First-principles data

| formula | space group | system | method | remark | result |
|---|---|---|---|---|---|
| PdZrSe2 | P21/c, #14 | - | r²SCAN+rVV10 | - | electron effective mass along [001] 0.63 m_e; electron effective mass m_e* along the b direction 1.1 m_e; effective electron mass along a* 13 m_e |
| FeNi4Pt3 | Immm | - | r²SCAN | - | Fe magnetic moment 3.40 Bohr magnetons |
| β-V2N | - | (10-10) slab, a half-occupied layer of V2N termination above V2N | r²SCAN | - | surface energy 3.02 J m-2 |
| interface between Pt3Sn and silica | - | - | r²SCAN | a learned potential made the glass | effective work function of the metal on the dielectric 4.716 eV; work function Φ of the detached electrode 4.709 eV; rigid work of separation 0.169 J m-2 |